First-principles data

Compound & Space group & System & Method & Result \\
\hline
Sr$_2$MnCrO$_6$ & P4/mmm & - & r²SCAN+U & electronic DOS at the Fermi energy 0.26 per eV per atom \\
Pd$_3$As$_2$S$_8$ & P$\bar{3}$m1 & - & r²SCAN+rVV10 and r²SCAN & Fröhlich coupling constant α for electrons 0.288; electron-polaron binding energy E$_b$ 8.4 meV; electron polaron mass 0.50 m0; Fröhlich polaron coupling constant for holes 0.491; binding energy E$_{pol}$ of a hole polaron 14 meV; hole polaron effective mass 1.7 m0 \\
Cu$_3$Sb$_2$ & Ibam & - & r2SCAN & main component V$_{zz}$ of the EFG tensor at Sb 3.05 ×10²¹ V/m²; EFG asymmetry (Sb) 0.62; Sb quadrupolar coupling magnitude 40.1 MHz; highest nuclear quadrupole resonance frequency of antimony 11.3 MHz \\
CaRh$_2$GaGe (100) surface & I4mm & 10.4 Å film & r²SCAN+SOC & calculated electronic band gap 0.00 eV \\